{"formula": "C12H8MnN4S2", "sg": "C2/c", "case": "(001) facet, S-terminated, with C and H beneath", "xc": "r2SCAN+rVV10", "outer atoms move out from slab middle (S) [Å]": -0.36}